Q: What does r2SCAN give for NbHfCN (P-6m2)?
A: The volume is 11.5 Å³/atom.

Task: estimate the r2SCAN+D3(BJ) result for Xe (P63/mmc).
Answer: volume 61.1 Å³/atom

Task: estimate the r2SCAN+rVV10 result for C10H8N2O4Zn (P-1).
Answer: volume 9.6 Å³/atom

Task: estimate the r2SCAN result for BaWSe4 (I41/a).
Answer: volume 32.7 Å³/atom

Q: What does HSE06 give for Mn2GaSi (P4/mmm) (remark: doubtful)?
A: The volume is 15.7 Å³/atom.

Task: estimate the MACE-MPA-0 (machine-learned potential) result for LiBSe₂ (I-42d).
Answer: volume 18.1 Å³/atom

Q: What does r2SCAN+rVV10 give for BaMg6Bi4 (I4/mmm)?
A: The volume is 29.9 Å³/atom.

Task: estimate the r2SCAN+rVV10 result for ZrTiHSe (P4/nmm).
Answer: volume 15.2 Å³/atom